First-principles data

PdMnO2 (P4/mmm) / CHGNet 0.3.0 (machine-learned potential) / volume of the conventional unit cell: 45.22 Å³ / number of atoms in the cell: 4